First-principles data

Nd$_{4}$N$_{2}$S$_{3}$ in C2/m, no. 12 by HSE06 (remark: 4f levels left out) -> calculated band gap 2.06 eV
MgHg2Se3 in Cm by PBEsol -> elastic Debye temperature 160.7 K
Cs$_{2}$LiScI$_{6}$ in P$\bar{3}$m1, p-type carriers by HSE06 with spin–orbit coupling -> highest power factor over relaxation time (with a coefficient of at least 100 microvolt per K, 300 K) 11 ×10¹⁰ W/(m K² s)
ScNbFeRu in P4mm by r2SCAN -> net magnetic moment 0.00 μB per atom
Sc$_{3}$MnRb$_{3}$S$_{8}$ in R-3m, no. 166 by r2SCAN+rVV10 shifted to the HSE06 gap -> refractive index at 589 nm (across c) 2.74, refractive index at 589 nm (along c) 2.47
ZnCa$_{2}$As$_{2}$ in Cmc2$_{1}$, no. 36, at 300 K by r2SCAN -> lattice thermal conductivity within one 100 nm grain (a) 2.6 W/(m K), lattice thermal conductivity within one 100 nm grain (b) 1.2 W/(m K), lattice thermal conductivity within one 100 nm grain (c) 1.8 W/(m K)
NiBi$_{2}$GeO$_{6}$ in R3, no. 146 by r2SCAN+U -> bulk over shear modulus 2.25, longitudinal sound speed 4.65 km/s, transverse sound speed 2.46 km/s, mean sound speed 2.75 km/s, Debye temperature 357 K, minimum lattice thermal conductivity 1.0 W/(m K)
palladium(II) selenide in P4$_{2}$/mmc, no. 131 by r2SCAN -> states at the Fermi level 0.19 per eV per atom